Calculated properties

- SnTl₂Se₂O₈ (R3̄m, No. 166): WC electron effective mass 0.52 m₀
- K₄MnF₆ (potassium manganese fluoride) (R3̄c, No. 167): r2SCAN+U electron effective mass 0.56 m₀
- CoReO4 (Cmmm): r2SCAN+U electron effective mass 1.10 m₀
- ordered Cd₀.₆Zn₀.₄S₀.₂Te₀.₈ (Imm2, No. 44): r2SCAN electron effective mass 0.11 m₀